DFT results

Q: What does G0W0 with the Bethe-Salpeter equation (from r2SCAN) give for cubic pyrochlore Ge2O7Sc2?
A: The G0W0-BSE energy of the first direct exciton is 5.67 eV and the computed excitonic binding energy entering the optical bandgap is 0.87 eV.

Q: What does G0W0 with the Bethe-Salpeter equation (from r2SCAN) give for orthorhombic Na2O2 [Immm]?
A: The G0W0-BSE energy of the first direct exciton is 3.65 eV and the computed excitonic binding energy entering the optical bandgap is 2.57 eV.

Q: What does G0W0 with the Bethe-Salpeter equation (from r2SCAN) give for trigonal BF3Ga2O3 [P31c]?
A: The G0W0-BSE energy of the first direct exciton is 7.29 eV and the computed excitonic binding energy entering the optical bandgap is 0.62 eV.

Q: What does G0W0 with the Wannier-Mott model (from r2SCAN) give for orthorhombic CsNb3O10Pb2 [Pmc21]?
A: The G0W0-BSE energy of the first direct exciton is 3.54 eV.

Task: estimate the G0W0 with the Wannier-Mott model (from r2SCAN) result for defect chalcopyrite CdGa2Se4.
Answer: G0W0-BSE energy of the first direct exciton 2.76 eV

Q: What does G0W0 with the Bethe-Salpeter equation (from r2SCAN) give for monoclinic BrCl3Pb [C2/m]?
A: The G0W0-BSE energy of the first direct exciton is 2.85 eV and the computed excitonic binding energy entering the optical bandgap is 1.56 eV.

Task: estimate the G0W0 with the Bethe-Salpeter equation (from r2SCAN) result for SrBi2O6 [P-31m].
Answer: G0W0-BSE energy of the first direct exciton 2.85 eV and computed excitonic binding energy entering the optical bandgap 0.48 eV

Task: estimate the G0W0 with the Bethe-Salpeter equation (from r2SCAN) result for Cs2NaInH6 [Fm-3m].
Answer: G0W0-BSE energy of the first direct exciton 3.28 eV and computed excitonic binding energy entering the optical bandgap 0.40 eV

Task: estimate the G0W0 with the Wannier-Mott model (from r2SCAN) result for orthorhombic AlLi3P2 [Ibam].
Answer: G0W0-BSE energy of the first direct exciton 2.83 eV

Q: What does G0W0 with the Wannier-Mott model (from r2SCAN) give for cubic AlCLi [F-43m]?
A: The G0W0-BSE energy of the first direct exciton is 4.52 eV.

Q: What does G0W0 with the Bethe-Salpeter equation (from r2SCAN) give for AgZnVO4 [I-4]?
A: The G0W0-BSE energy of the first direct exciton is 3.39 eV and the computed excitonic binding energy entering the optical bandgap is 0.95 eV.

Q: What does G0W0 with the Bethe-Salpeter equation (from r2SCAN) give for Ba2NH [R-3m]?
A: The G0W0-BSE energy of the first direct exciton is 1.88 eV and the computed excitonic binding energy entering the optical bandgap is 0.48 eV.

Q: What does G0W0 with the Bethe-Salpeter equation (from r2SCAN) give for orthorhombic Cs2S2 [Immm]?
A: The G0W0-BSE energy of the first direct exciton is 2.93 eV and the computed excitonic binding energy entering the optical bandgap is 1.20 eV.